DFT results

Crystal; Space group; System; Theory; Result
C24H23NO5S; P1; -; r2SCAN+rVV10; "hull distance 184 meV per atom; cohesive energy 5.04 eV atom⁻¹; crystal density 1.43 g/cc"
CsCuHgS2; P2/c; -; r2SCAN+rVV10 shifted to the HSE06 gap; "long-wavelength limit of the optical refractive index n∞ 2.32; high-frequency dielectric constant ε∞ 5.37; real refractive index (589 nm) 2.47; zero-frequency electronic birefringence Δn(0) 0.176; birefringence value (Δn) at λ = 589 nm 0.229; Abbe value 9.9"
β-Ti3Au; Pm-3n; -; DFT-r2SCAN; heat of formation -0.39 eV atom⁻¹
PrRu4P12; Im-3; -; DFT-PBE; heat of formation -0.68 eV atom⁻¹
RbVO2(SeO4)·3H2O (0 0 1) surface; P2_1; top layer O, then H; DFT-r2SCAN; surface formation energy 0.21 J m-2
Cu2HgSiSTe2Se; Cm; -; DFT-PBEsol; lowest zone-center optical phonon frequency (negative if imaginary) 23.14 1/cm
Sr2PtScO6; C2/m; -; DFT-r2SCAN; "plasma frequency 1.90 eV; √⟨v_F²⟩ 2.22 ×10⁵ m/s; ρ0λ product 31.7 ×10⁻¹⁶ Ω m²; minimum unscreened plasma frequency 1.89 eV; Drude plasma energy (maximum over directions) 1.92 eV; ρλ product along the best axis 31.2 ×10⁻¹⁶ Ω m²"
Fr2Ba2(CO3)3; I2_13; -; DFT-r2SCAN; "EFG Vzz (Fr) -8.43 ×10²¹ V/m²; electric field gradient asymmetry η at the francium nucleus 0.00; EFG Vzz (Ba) 9.25 ×10²¹ V/m²; electric field gradient asymmetry η at the barium nucleus 0.00; Ba NQCC (absolute value) 52.8 MHz; maximum barium nuclear quadrupole resonance (NQR) frequency 26.4 MHz"